Calculated properties

Q: What does r2SCAN give for chalcopyrite AgGaSe2 (space group I-42d)?
A: The powder d is 37.0 pm/V, the largest d with pump and harmonic polarised alike is 50.5 pm/V and the Miller ratio is 0.120 pm/V.

Q: What does r2SCAN give for SrAg2SnSeS3 (space group P1)?
A: The powder d is 6.63 pm/V, the largest d with pump and harmonic polarised alike is 11.7 pm/V and the Miller ratio is 0.036 pm/V.

Task: estimate the r2SCAN result for SiP2S6 (space group R3).
Answer: powder d 11.2 pm/V, largest d with pump and harmonic polarised alike 15.9 pm/V and Miller ratio 0.068 pm/V

Task: estimate the r2SCAN result for Li2SiF6 (space group P321).
Answer: powder d 0.00 pm/V, largest d with pump and harmonic polarised alike 0.01 pm/V and Miller ratio 0.005 pm/V

Task: estimate the r2SCAN result for ZnGaAlTeSe3 (space group P1).
Answer: powder d 28.1 pm/V, largest d with pump and harmonic polarised alike 42.4 pm/V and Miller ratio 0.149 pm/V